{"compound": "Cd₄SSe₂Te", "space_group": "I-42m", "method": "DFT-PBEsol", "volume of the unit cell [Å³]": 457.3, "number of formula units Z": 2}
{"compound": "SnZnO₂", "space_group": "Pmma", "method": "DFT (LDA)", "volume of the unit cell (8 atoms) [Å³]": 135.3}
{"compound": "β-CuI", "space_group": "P6₃mc", "method": "DFT-r2SCAN", "volume of the unit cell (Z = 2) [Å³]": 109.3}
{"compound": "VTa₂N₃", "space_group": "R32", "method": "HSE12", "volume of the unit cell (hexagonal axes) [Å³]": 178.7, "number of formula units Z": 3}
{"compound": "Cu₅InP", "space_group": "P4/mmm", "method": "vdW-DF2", "volume of the unit cell (Z = 1) [Å³]": 110.4}
{"compound": "NaLiTe", "space_group": "P4/nmm", "method": "MACE-MPA-0 (machine-learned potential)", "volume of the unit cell (6 atoms) [Å³]": 151.3, "volume per atom [Å³]": 25.22}
{"compound": "CdZn₄Te₅", "space_group": "P2₁", "method": "DFT-r2SCAN", "volume of the unit cell [Å³]": 596.2, "number of atoms in the cell": 20}
{"compound": "Cu₃AsS₄", "space_group": "P-43m", "method": "r2SCAN+SOC", "volume of the unit cell [Å³]": 145.4, "number of atoms in the cell": 8, "volume per atom [Å³]": 18.17}
{"compound": "HfRh₄Ag₂Si", "space_group": "P4/mmm", "method": "DFT-HSE06", "volume of the unit cell [Å³]": 119.2, "number of formula units Z": 1, "volume per atom [Å³]": 14.90}
{"compound": "Cs₂TeO₃", "space_group": "P31m", "method": "r2SCANh", "volume of the unit cell [Å³]": 147.8, "number of atoms in the cell": 6, "volume per atom [Å³]": 24.63}
{"compound": "Hf2WGa2", "space_group": "P4/mbm", "method": "DFT-r2SCAN", "volume of the unit cell [Å³]": 174.4, "number of formula units Z": 2}
{"compound": "Na₄HgP₂", "space_group": "R-3m", "method": "vdW-DF-cx", "volume of the unit cell (hexagonal axes, Z = 3) [Å³]": 547.8}
{"compound": "Ca₂RuGa₃", "space_group": "R-3m", "method": "DFT (LDA)", "volume of the unit cell (hexagonal axes) [Å³]": 320.9, "number of formula units Z": 3}
{"compound": "Ga₅P₂As₂Sb", "space_group": "Cm", "method": "PET-OMAD-S+D3(BJ) (machine-learned potential)", "volume of the unit cell [Å³]": 437.8, "number of formula units Z": 2}
{"compound": "CuBe3AlO5", "space_group": "P3m1", "method": "DFT-r2SCAN", "volume of the unit cell (10 atoms) [Å³]": 79.90}
{"compound": "Rh₃BSb", "space_group": "P-1", "method": "DFT-r2SCAN", "volume of the unit cell (Z = 2) [Å³]": 140.1}
{"compound": "Mg₃Mn₃B₄O₁₂", "space_group": "R3", "method": "PBE+U", "volume of the unit cell (hexagonal axes) [Å³]": 760.3, "number of formula units Z": 3, "volume per atom [Å³]": 11.52}
{"compound": "BaSrHg₂O₄", "space_group": "C2/m", "method": "r2SCAN+rVV10", "volume of the unit cell (16 atoms) [Å³]": 345.0, "volume per atom [Å³]": 21.56}
{"compound": "NdTe₂", "space_group": "P4/nmm", "method": "DFT-PBE", "volume of the unit cell (Z = 2) [Å³]": 186.9}
{"compound": "Ag₃Cu₃Mn₂O₁₀", "space_group": "P-1", "method": "r2SCAN+U", "volume of the unit cell [Å³]": 225.2, "number of atoms in the cell": 18}
{"compound": "TaPt₃", "space_group": "P2₁/m", "method": "DFT-r2SCAN", "volume of the unit cell (16 atoms) [Å³]": 249.3}
{"compound": "Au₂Ag", "space_group": "Immm", "method": "EAM (force field)", "volume of the unit cell [Å³]": 100.7, "number of atoms in the cell": 6}
{"compound": "LaBiCu₂O₂Se₂", "space_group": "P4mm", "method": "DFT-r2SCAN", "volume of the unit cell [Å³]": 142.0, "number of atoms in the cell": 8}
{"compound": "LiO₂", "space_group": "Pa-3", "method": "MACE-MPA-0 (machine-learned potential)", "volume of the unit cell (12 atoms) [Å³]": 118.1, "volume per atom [Å³]": 9.842}